According to MS2, fcc rhodium has a volume of the unit cell of 53.84 Å³ and a number of atoms in the cell of 4. According to SevenNet-0 (machine-learned potential), YZrSb [P4/nmm] has a volume of the unit cell (6 atoms) of 153.6 Å³ and a volume per atom of 25.59 Å³.